Calculated properties

Crystal & Space group & Functional & Result \\
\hline
CsGeB3O7 & Pna21 & PBE & unit cell volume (Z = 4) 703.7 Å³; volume per atom 14.66 Å³ \\
WNiP & P-62m & LDA & unit cell volume (9 atoms) 106.4 Å³ \\
Pd$_{5}$VAs & P4/mmm & LDA & cell volume V 102.9 Å³; number of formula units Z 1; volume per atom 14.69 Å³ \\
LiNbRhIn & F-43m & PBEsol & cell volume V (16 atoms) 246.6 Å³ \\
BiInCu & P6$_{3}$mc & vdW-DF3-opt2 & cell volume V (6 atoms) 142.6 Å³ \\
CsCdBi & P4/nmm & r²SCAN+rVV10 & conventional cell volume 227.2 Å³; number of formula units Z 2 \\
Hf$_{2}$ZnN$_{3}$I & P4/mmm & PBEsol & cell volume 102.9 Å³; number of formula units Z 1 \\
Cd$_{2}$MgTe$_{3}$ & Cc & r²SCAN & unit cell volume (24 atoms) 833.2 Å³; volume per atom 34.72 Å³ \\
tetragonal scheelite VBiO$_{4}$ & - & rVV10 & volume of the unit cell (24 atoms) 316.6 Å³ \\
Mg$_{4}$SSe$_{3}$ & P3m1 & PET-MAD-S 1.6 (machine-learned potential) & unit cell volume (8 atoms) 203.4 Å³ \\
Cu$_{2}$Rh$_{5}$La$_{2}$Sb & P4/mbm & r²SCAN & unit cell volume 346.4 Å³; number of formula units Z 2 \\
Pd$_{3}$Zr$_{5}$H & P6$_{3}$/mcm & r²SCAN & volume of the conventional unit cell 320.2 Å³; number of atoms in the cell 18 \\
Cu$_{2}$B$_{2}$TeSe$_{3}$ & P2$_{1}$ & HSE06 & unit cell volume 291.4 Å³; number of formula units Z 2 \\
CaPd2In & P63/mmc & r²SCAN & unit cell volume 165.4 Å³; number of atoms in the cell 8 \\
Bi$_{2}$Cu$_{3}$Rb$_{3}$ & R-3m & r²SCAN+rVV10 & unit cell volume (hexagonal axes) 751.2 Å³; number of formula units Z 3; volume per atom 31.30 Å³ \\
double perovskite Ba2MnWO6 & - & r²SCANh & unit-cell volume 550.0 Å³; number of atoms in the cell 40 \\
Sn$_{4}$Lu$_{2}$O$_{7}$ & P2$_{1}$ & r²SCAN & unit cell volume 446.4 Å³; number of atoms in the cell 26 \\
GaAlNi$_{8}$La$_{2}$ & P-6m2 & LDA & unit cell volume 167.7 Å³; number of atoms in the cell 12 \\
Ti$_{2}$MnGeO$_{6}$ & R3 & r²SCAN+U & volume of the unit cell (hexagonal axes) 351.3 Å³; number of formula units Z 3; volume per atom 11.71 Å³ \\
zinc-blende GaN & F-43m & PBEsol & volume of the conventional unit cell (Z = 4) 90.89 Å³; volume per atom 11.36 Å³ \\
Ti$_{2}$OSe$_{2}$ & P6$_{3}$/m & r²SCAN+rVV10 & cell volume V (Z = 6) 537.0 Å³; volume per atom 17.90 Å³ \\
SnLa$_{3}$Si & Cmcm & r²SCAN+rVV10 & unit-cell volume 585.6 Å³; number of formula units Z 4 \\
NaLuS2 & R-3m & r²SCAN & unit cell volume (hexagonal axes, 12 atoms) 259.2 Å³ \\
GePbC3 & R-3m & r²SCAN+rVV10 & unit cell volume (hexagonal axes, Z = 6) 398.8 Å³ \\